First-principles data

- IrIn2 (I4/mcm): HSE06 volume 20.2 Å³ per atom
- palladium platinum silver oxide (PdPt<sub>2</sub>AgO<sub>6</sub>) (Cmmm), (001)-plane biaxial strain: +2.4%: PET-MAD-S 1.6 (machine-learned potential) energy relative to the unstrained cell 13.90 meV/atom, mean in-plane stress, positive in tension 7.684 GPa
- lanthanum iridium telluride (La<sub>6</sub>IrTe<sub>5</sub>) (C2/m): r2SCAN+rVV10 density 6.93 g/cm³
- Pr-Pt-Sn compound PrPtSn (P-62m): r2SCAN states at the Fermi level per eV per atom of its element (Pr 5d) 0.38, states at the Fermi level per eV per atom of its element (Pt 5d) 0.13, states at the Fermi level per eV per atom of its element (Sn 5s) 0.030, states at the Fermi level per eV per atom of its element (Sn 5p) 0.15